Computed values

| Formula | Symmetry | Theory | Unit cell volume (Z = 2) [Å³] |
|---|---|---|---|
| monoclinic MnZr2S4 | Cm, no. 8 | r2SCAN | 292.2 |